DFT results

| crystal | space group | theory | remark | result |
|---|---|---|---|---|
| LiCuHf$_2$Se$_5$ | Cmcm, #63 | MACE-MPA-0+D3(BJ) (machine-learned potential) | - | unit cell volume 756.7 Å³; number of formula units Z 4 |
| rock-salt LaO | Fm-3m | r2SCAN | - | unit cell volume (8 atoms) 136.5 Å³; volume per atom 17.06 Å³ |
| Be$_5$Ti | P6/mmm, #191 | MS2 | - | cell volume 55.74 Å³; number of formula units Z 1 |
| LiAgSe | Cmme | rSCAN | - | unit cell volume (Z = 4) 259.5 Å³ |
| V$_3$Mn$_2$Al | P4/mmm, #123 | PBEsol | - | unit-cell volume 73.55 Å³; number of atoms in the cell 6; volume per atom 12.26 Å³ |
| Fe7CoMnNi5 | P4mm | PBEsol | doubtful | unit cell volume 149.1 Å³; number of formula units Z 1 |
| Al$_2$InSi$_3$C$_3$N$_3$ | P31m, #157 | PBEsol | - | unit-cell volume 132.9 Å³; number of atoms in the cell 12 |
| MgZrIrCo | P4$_2$/mmc, #131 | PBEsol | - | unit cell volume 121.6 Å³; number of atoms in the cell 8; volume per atom 15.20 Å³ |